Calculated properties

Crystal, Symmetry, Theory, Result
Al9 Sr5, #166, PBE, "conventional cell volume (hexagonal axes, 42 atoms) 1064 Å³"
Cu2 Se3 Si1, #9, r2SCAN, conventional cell volume 496.1 Å³; number of formula units Z 4; volume per atom 20.67 Å³